Within LDA, Zr6FeBi2 (P-62m, No. 189) is found to have a bulk modulus K of 121 GPa.

Mg2PtIn8 (P4/mmm, No. 123) was studied in r2SCAN, where its interband imaginary permittivity ε″ at 3 eV equals 6.1 and its interband imaginary permittivity ε″ at 5 eV equals 2.4.

Within r2SCAN, Pt3AgB (Imm2, No. 44) is found to have an average net Bader charge per Pt atom of -0.28 e, an average net Bader charge per Ag atom of 0.34 e and an average net Bader charge per B atom of 0.49 e.

Within r2SCAN, Mg4IrBi (C2/c, No. 15) is found to have an electronic DOS at the Fermi energy of 0.38 per eV per atom.

Within HSE06, Cs2Au2SeS (Amm2, No. 38) is found to have a computed VBM–CBM gap of 2.66 eV.

C16H12N2 (P21/c) was studied in HSE06, where its computed minimum vertical gap between the valence and conduction bands equals 2.95 eV and its computed band-gap energy (incl. SOC) equals 2.95 eV.

Zn4Be3Si3O12S (P-43n) was studied in r2SCAN, where its DOS effective mass m_d* of the conduction band equals 0.44 m_0, its CB effective density of states at 300 K equals 7.3e+18 per cm³, its splitting between the lowest and second-lowest conduction bands equals 1.74 eV, its effective mass of holes equals 31 m_0, its hole density-of-states effective mass equals 33 m_0 and its VB effective density of states at 300 K equals 4.7e+21 per cm³.

SrRhNiBiSb (Pma2, No. 28) (2 + 2 superlattice) was studied in SevenNet-l3i5 (machine-learned potential), where its ΔE_f equals -0.51 eV per atom.

A neutral vacant Ti site (site 1 of 4) in Ti9VSi6 (P312, No. 149) (32-atom cell) was studied in r2SCAN, where its density of states N(E) averaged over approximately E_F ± 0.4 eV equals 0.624 states/eV per atom, its spin polarization P close to the Fermi level equals -1.19 %, its total spin moment per cell equals 1.948 Bohr magnetons and its largest single-site spin moment (m_max) equals 0.491 Bohr magnetons.

A complex of Ge replacing Y and Zr replacing Y in bixbyite Y2O3 was studied in r2SCAN, where its metastable (2+/1+) defect level above the top of the valence band equals 2.96 eV and its metastable (1+/0) defect level above the top of the valence band equals 2.18 eV.

Within r2SCAN+rVV10, Ru2I5Cl (Amm2, No. 38) is found to have an average volume per atom of 31.5 Å^3/atom.

Ba3Ga3N5 (P-1) was studied in r2SCAN, where its number of 2p electrons per nitrogen atom in filled states equals 4.4 and its occupied N 2p band centre relative to the VBM equals -1.84 eV.

Within Boltzmann equation in PET-MAD, on a structure that the potential relaxed and DFT didn't, La6WO12 (R-3, No. 148) (temperature: 300) is found to have a directionally averaged lattice contribution to the thermal conductivity at 300 K (MLFF + BTE) of 2.90 W/mK, a MLIP-BTE lattice thermal conductivity κ_L in the best-conducting direction at 300 K of 3.37 W/mK, a phonon thermal conductivity κ_ph in the direction where it is lowest, from the Boltzmann equation with an ML potential at 300 K of 2.67 W/mK, a lattice thermal conductivity anisotropy ratio κ_max/κ_min at 300 K (BTE, machine-learned potential) of 1.26, an isotropic average of κ_l at 300 K in the absence of isotopic disorder (MLFF-based Boltzmann transport calculation) of 2.90 W/mK and an average phonon linewidth-to-frequency ratio at 300 K from the Boltzmann transport equation with a machine-learned interatomic potential of 3.40 %.

Within r2SCAN, HfZrFeCo (F-43m) is found to have a Hf atomic magnetic moment μ(Hf) of -0.31 Bohr magnetons, a Zr atomic magnetic moment μ(Zr) of -0.34 Bohr magnetons, a Fe atomic magnetic moment μ(Fe) of 1.35 Bohr magnetons and a Co atomic magnetic moment μ(Co) of 1.32 Bohr magnetons.

Within r2SCAN, Au5GeBi2 (Cm) is found to have a Fermi-level density of states g(E_F) in the presence of SOC of 0.33 per eV per atom.

Within r2SCAN, Ti4Ru (R-3m, No. 166) is found to have a bare Drude plasma energy of 3.43 eV, a lowest plasmon energy ħω_pl of 9.74 eV, a solar-weighted absorptance of an optically thick sample of 43 %, a light transmittance τ_v of a 10 nm layer of 16 %, a hyperbolic spectral bandwidth Δ(ħω) of 0.00 eV and an interband ε_2 averaged over 800–2500 nm of 32.

K4MgBr6 (R-3c, No. 167) (at 300 K) was studied in r2SCAN+rVV10, where its median phonon MFP for thermal transport equals 8.9 nm, its median group velocity of heat-carrying phonons equals 1.7 km s⁻¹ and its median phonon scattering time for heat-carrying modes equals 4.3 ps.

Within r2SCAN, SrB4S7 (Pmn21, No. 31) is found to have a refractive index for light polarized along the a axis of 2.432, a n_b of 2.417 and a refractive index n_c (E ∥ c) of 2.453.

Within r2SCAN, Zr3Co2Zn (P4/mmm, No. 123) is found to have a Zr 4d partial density of states at the Fermi level per eV per Zr atom of 0.58, a Co 3d partial density of states at the Fermi level per eV per Co atom of 0.17 and a Zn 3d partial density of states at the Fermi level per eV per Zn atom of 0.009.

Within HSE06, orthorhombic Sm2TiO5 is found to have an ε_inf of 3.90, a refraction index of 1.97, a birefringence Δn of 0.021, a below-bandgap Fresnel reflectance of 0.107 and an electronic contribution to the polarizability of 13.4 Å³ per formula unit.

Hf2Mn3Co (R-3m, No. 166) was studied in r2SCAN (remark: metallic, and in good metals electrons carry most of the heat), where its bulk/shear modulus ratio equals 1.38, its longitudinal sound velocity v_L equals 4.75 km s⁻¹, its transverse acoustic velocity equals 2.89 km s⁻¹, its Debye-averaged speed of sound equals 3.19 km s⁻¹, its T_Debye equals 382 K and its minimum lattice contribution to the thermal conductivity equals 0.95 W/mK.

Ca2RhIr4B4 (Fmmm, No. 69) was studied in r2SCAN, where its average volume per atom equals 13.8 Å^3/atom.

K2CdPdO4 (P2/m, No. 10) was studied in r2SCAN, where its number of 2p electrons per oxygen atom in filled states equals 5.0 and its occupied O 2p band centre relative to the VBM equals -2.99 eV.

Within r2SCAN with HSE06's shift, a-Ga-Zn-Sn-In-O (cation ratio Ga:Zn:Sn:In = 52:27:16:5) (remark: a learned potential made the glass) is found to have a refractive index at 633 nm of 1.972.

Within r2SCAN+rVV10, a (211) slab of spinel CoRh2S4 is found to have a surface energy γ of 1.49 J m-2.

CoNi14Pt (Amm2, No. 38) was studied in r2SCAN, where its average volume per atom equals 10.9 Å^3/atom.

Within r2SCAN, a (110) slab of Pb16Zn4Ti4Nb7AsO48 (Cm, No. 8) (remark: may be polar) is found to have a surface energy γ of 1.03 J m-2.

SrHgPb (P63mc, No. 186) was studied in r2SCAN, where its C11 equals 76.3 GPa, its C12 equals 39.1 GPa, its C13 equals 21.1 GPa, its C33 equals 47.0 GPa and its C44 equals 29.6 GPa.

Cs2KYCl6 (P21/c, No. 14) was studied in r2SCAN+rVV10, where its energy above the ground-state hull equals 2 meV per atom, its atomisation energy per atom equals 4.02 eV per atom and its volumetric mass density equals 2.99 g/cc.

Within r2SCAN, a (111) slab of NbIr3 (Pm-3m, No. 221) (NbIr3-terminated, with NbIr3 beneath) is found to have a surface energy γ of 2.81 J m-2.

Within HSE06+SOC, the junction between SiGe (Ge content 56.25%) and germanium (substrate: Si0.25Ge0.75(001)) is found to have an E_c(Ge) - E_c(Si0.4375Ge0.5625) of 0.228 eV, an E_v(Si0.4375Ge0.5625) - E_v(Ge) of -0.378 eV, a computed E_g(Si0.4375Ge0.5625) of 0.855 eV and a computed E_g(Ge) of 0.704 eV.

Ni2RuRh5 (I4/mmm, No. 139) was studied in r2SCAN+SOC, where its magnetic polarization J (spin only) equals 0.68 T.